First-principles data

With DFT-PBEsol, we obtain for Y₂PdCu₃Ga₄ (P4̄m2) a DOS near E_F (about ±0.2 eV) of 0.494 states/eV per atom.
With DFT-PBEsol, we obtain for Gd₃NiAl₃Ge₂ (P6̄2m) a DOS near E_F (about ±0.2 eV) of 0.567 states/eV per atom, a degree of spin polarisation around E_F of -7.34 % and a highest spin moment of any atom of 6.815 μ_B.
With rev-vdW-DF2, we obtain for A15 Nb3Sn (Pm-3n) (remark: doubtful: the average over energy may be far from the value at the Fermi level itself, and can even change the other way) a DOS near E_F (about ±0.2 eV) of 1.522 states/eV per atom.
Calculations on Pb₂TaO₄ (I4/mmm) with hybrid DFT (HSE06) yield a DOS near E_F (about ±0.2 eV) of 0.327 states/eV per atom.
With LDA (VWN), we obtain for TaIr₅ (Cmmm) a DOS near E_F (about ±0.2 eV) of 0.614 states/eV per atom.
With rev-vdW-DF2, we obtain for 1T-PdTe₂ (-2% strain applied along the [112̄0] axis) a DOS near E_F (about ±0.2 eV) of 0.518 states/eV per atom, an average Fermi velocity of 6.305 10⁵ m/s, an energy difference ΔE with respect to the unstrained lattice of 2.397 meV per atom and a σ_uniaxial (tensile > 0) of -1.468 GPa.
With BEEF-vdW, we obtain for V2TaSn (Cmcm) (-1.5% biaxial strain in the (001) plane) a DOS near E_F (about ±0.2 eV) of 0.932 states/eV per atom, an energy difference ΔE with respect to the unstrained lattice of 7.286 meV per atom and an avg. in-plane stress (+ = tension) of -4.504 GPa.
Calculations on NbRh₃ (P6₃/mmc) with rSCAN yield a DOS near E_F (about ±0.2 eV) of 0.629 states/eV per atom.
With DFT (r2SCAN), we obtain for Ag₇In (Fmmm) a DOS near E_F (about ±0.2 eV) of 0.274 states/eV per atom, a shear modulus (VRH average) of 26.37 GPa, a Hill-averaged Young's modulus of 72.66 GPa, a ν_H of 0.378, an aggregate compressional wave velocity V_P of 3.635 km s⁻¹ and a speed of sound (shear waves, polycrystal) of 1.612 km s⁻¹.
With BEEF-vdW, we obtain for the (010) surface of TiVO4 (Pmc21) (8.7 Å film) a DOS near E_F (about ±0.2 eV) of 0.143 states/eV per atom, a degree of spin polarisation around E_F of 99.98 % and a highest spin moment of any atom of 0.969 μ_B.
Calculations on RuPtAgAl (F4̄3m) with LAK (remark: doubtful: the run may have ended in a false, metastable or unconverged electronic or spin state) yield a DOS near E_F (about ±0.2 eV) of 1.210 states/eV per atom, an average Fermi velocity of 2.020 10⁵ m/s and a highest spin moment of any atom of 0.001 μ_B.
With HSE12s, we obtain for CsCl-type LaBi a DOS near E_F (about ±0.2 eV) of 0.610 states/eV per atom and an average Fermi velocity of 3.933 10⁵ m/s.
Calculations on HfTa2Te6 (C2/m) (at 3 GPa) with rev-vdW-DF2 yield a DOS near E_F (about ±0.2 eV) of 0.539 states/eV per atom.
With TPSS, we obtain for SrAg2Sn3 (P6/mmm) a DOS near E_F (about ±0.2 eV) of 0.352 states/eV per atom.
With DFT (r2SCAN), we obtain for the (10-10) surface of Hf3Rh2PdAl3 (P-62m) (12.3 Å film) a DOS near E_F (about ±0.2 eV) of 0.651 states/eV per atom.
Calculations on Mg₂Ge₃ (C2/m) with DFT (r2SCAN) (remark: doubtful) yield a DOS near E_F (about ±0.2 eV) of 0.311 states/eV per atom.
Calculations on a (100)-oriented V₅Ge surface (Cmmm) (6.2-Å-thick slab) with hybrid DFT (HSE06) yield a DOS near E_F (about ±0.2 eV) of 0.647 states/eV per atom.
Calculations on a (010)-oriented V₉Ir surface (C2/m) (6.3-Å-thick slab) with DFT (r2SCAN) yield a DOS near E_F (about ±0.2 eV) of 1.303 states/eV per atom.
With HISS, we obtain for Ti₂TaV₃C₄ (P3̄m1) (under 16 GPa pressure) (remark: doubtful: the cell isn't fully relaxed) a DOS near E_F (about ±0.2 eV) of 0.297 states/eV per atom, a degree of spin polarisation around E_F of 19.61 % and a highest spin moment of any atom of 1.164 μ_B.
With DFT (r2SCAN), we obtain for LaAuGa₆ (P4/mmm) a DOS near E_F (about ±0.2 eV) of 0.256 states/eV per atom.
With mBEEF, we obtain for Nb₂Ni (I4/mcm) a DOS near E_F (about ±0.2 eV) of 1.144 states/eV per atom.
Calculations on a thin film exposing the (010) face of Ta₂NbP (approximately 14 Å thick, indexed in the ordered unit cell, with V on the outermost Nb sites) with hybrid DFT (HSE06) yield a DOS near E_F (about ±0.2 eV) of 0.569 states/eV per atom.
Calculations on a (100)-oriented Ni₅Ga₂Si surface (I4/mmm) (5.4-Å-thick slab) with DFT-PBEsol yield a DOS near E_F (about ±0.2 eV) of 0.833 states/eV per atom.
With WC, we obtain for BaMgCu₂P₂ (P3̄m1) a DOS near E_F (about ±0.2 eV) of 0.118 states/eV per atom.
Calculations on HfZrCO (P4/mmm) (fixed HfZrCN cell) with DFT (LDA) yield a DOS near E_F (about ±0.2 eV) of 0.343 states/eV per atom and an average Fermi velocity of 7.769 10⁵ m/s.
Calculations on NbMo₅ (Cmmm) (fixed VMo₅ cell) with optB88-vdW yield a DOS near E_F (about ±0.2 eV) of 0.532 states/eV per atom.
Calculations on ordered Hg₀.₈Zn₀.₂Se (R3̄m) with BEEF-vdW yield a DOS near E_F (about ±0.2 eV) of 0.443 states/eV per atom.
With hybrid DFT (HSE06), we obtain for CaPdAlSi₂ (I4̄m2) ((100) plane strained biaxially by +3.6%, remaining dimensions unchanged) a DOS near E_F (about ±0.2 eV) of 0.179 states/eV per atom, an energy difference ΔE with respect to the unstrained lattice of 33.75 meV per atom and an avg. in-plane stress (+ = tension) of 7.715 GPa.
Calculations on FeAlGe (P4/nmm) (+2.25% shear strain between [110] and [001]) with DFT (LDA) yield a DOS near E_F (about ±0.2 eV) of 0.592 states/eV per atom.
With BEEF-vdW, we obtain for Sc₂InSe (P6₃/mmc) a DOS near E_F (about ±0.2 eV) of 0.632 states/eV per atom.
With OFR2, we obtain for HfTiSe2Te2 (Pm) (+0.5% biaxial strain in the (100) plane) a DOS near E_F (about ±0.2 eV) of 0.300 states/eV per atom.
Calculations on PtAg₅ (P6̄m2) with SCAN yield a DOS near E_F (about ±0.2 eV) of 0.306 states/eV per atom.